First-principles data

(001) tetragonal ordered Mg0.25Hg0.75Se surface (space group I-42m, No. 121), outermost layer a half-occupied layer of Hg, subsurface 2 Se
functional: r2SCAN+rVV10
scalar surface stress ½ Tr f (positive if tensile): 0.2 N/m

(0001) rhombohedral ordered In0.5Ga0.5O surface (space group R-3m, No. 166), outermost layer a half-occupied layer of In, subsurface O
functional: r²SCAN
scalar surface stress ½ Tr f (positive if tensile): 1.1 N/m

SrZn4Ge3 (space group P4/mmm), (001) surface, ending in half a plane of Sr over Ge
functional: r²SCAN
scalar surface stress ½ Tr f (positive if tensile): 2.5 N/m

(0001) rhombohedral K2Sn2O3 surface, outermost layer a half-occupied layer of K, subsurface Sn
functional: r²SCAN
scalar surface stress ½ Tr f (positive if tensile): 0.2 N/m

(0001) hexagonal Ca2PdAuAs2 surface (space group P-6m2, No. 187), outermost layer a half-occupied layer of AuAs, subsurface Ca
functional: r²SCAN
scalar surface stress ½ Tr f (positive if tensile): -0.4 N/m

MnFe3 (space group P63/mmc), (10-10) surface, ending in MnFe over 2 Fe
functional: r²SCAN
scalar surface stress ½ Tr f (positive if tensile): 2.0 N/m

(001) orthorhombic Fe5Al6 surface (space group Immm, No. 71), outermost layer Fe, subsurface 2 Al
functional: r²SCAN
scalar surface stress ½ Tr f (positive if tensile): 2.7 N/m

CoTe2 (space group P-3m1), (01-13) surface, ending in Te over Co
functional: r2SCAN+rVV10
scalar surface stress ½ Tr f (positive if tensile): 0.7 N/m

(10-1) monoclinic Ba3BiO6 surface (space group P21/c, No. 14), outermost layer O, subsurface O and O
functional: r²SCAN
scalar surface stress ½ Tr f (positive if tensile): 0.1 N/m

(10-11) trigonal SrRh2O6 surface (space group P-31m, No. 162), outermost layer 2 O, subsurface Rh
functional: r²SCAN
scalar surface stress ½ Tr f (positive if tensile): 0.7 N/m

(10-11) hexagonal PuH3 surface (space group P63/mmc, No. 194), outermost layer H, subsurface 2 H
functional: r²SCAN
scalar surface stress ½ Tr f (positive if tensile): 1.2 N/m

(100) monoclinic Mn2Sn3O8 surface (space group C2/m, No. 12), outermost layer Mn, subsurface 2 O
functional: r2SCAN+U
scalar surface stress ½ Tr f (positive if tensile): -1.6 N/m

(01-1) triclinic CuCr2O6 surface (space group P-1, No. 2), outermost layer O, subsurface Cr
functional: r²SCAN
scalar surface stress ½ Tr f (positive if tensile): 0.6 N/m

(0001) hexagonal LaIr3B2 surface (space group P6/mmm, No. 191), outermost layer a half-occupied layer of Ir, subsurface LaB2
functional: r²SCAN
scalar surface stress ½ Tr f (positive if tensile): -1.5 N/m

(010) monoclinic Sc3NiSi3 surface (space group C2/m, No. 12), outermost layer Sc3NiSi3, subsurface Sc3NiSi3
functional: r²SCAN
scalar surface stress ½ Tr f (positive if tensile): 1.2 N/m

(001) monoclinic Ni3Cu surface (space group C2/m, No. 12), outermost layer a half-occupied layer of Cu, subsurface Ni
functional: r²SCAN
scalar surface stress ½ Tr f (positive if tensile): 1.7 N/m

(103) tetragonal HoPd2Ge2 surface (space group I4/mmm, No. 139), outermost layer Pd, subsurface Ge
functional: r²SCAN
scalar surface stress ½ Tr f (positive if tensile): 1.6 N/m

(021) orthorhombic FeIr2 surface (space group Cmcm, No. 63), outermost layer Fe, subsurface Ir
functional: r²SCAN
scalar surface stress ½ Tr f (positive if tensile): 0.7 N/m

(103) tetragonal SrCo2Ge2 surface (space group I4/mmm, No. 139), outermost layer Co, subsurface Ge
functional: r²SCAN
scalar surface stress ½ Tr f (positive if tensile): -0.1 N/m

(100) orthorhombic V4SiC2 surface (space group Cmcm, No. 63), outermost layer V4SiC2, subsurface V4SiC2
functional: r²SCAN
scalar surface stress ½ Tr f (positive if tensile): 2.0 N/m

(110) Heusler Co2MnGa surface, outermost layer Co2MnGa, subsurface Co2MnGa
functional: r²SCAN
scalar surface stress ½ Tr f (positive if tensile): 0.4 N/m

YPd2B2C (space group I4/mmm), (101) surface, ending in half a plane of Y over Pd
functional: r²SCAN
scalar surface stress ½ Tr f (positive if tensile): 1.5 N/m

(010) monoclinic Y6PtS5 surface (space group C2/m, No. 12), outermost layer Y2S2, subsurface Y2PtS
functional: r²SCAN
scalar surface stress ½ Tr f (positive if tensile): 0.1 N/m

(11-1) monoclinic Ag2CO3 surface (space group P21/m, No. 11), outermost layer AgO, subsurface C
functional: r²SCAN
scalar surface stress ½ Tr f (positive if tensile): 0.2 N/m